Simulation summary

PET-MAD-S 1.6 (machine-learned potential) gives V3ZnC2 [P6_3/mmc] a frequency of the lowest Γ-point optical mode (negative values denote imaginary frequencies) of 66.33 1/cm.